{"compound": "NbVN2", "space_group": "P-6m2", "method": "MS2", "remark": "doubtful: it includes the strain energy of another functional's geometry", "energy difference ΔE with respect to the Imm2 ordered configuration [meV atom⁻¹]": 11.34}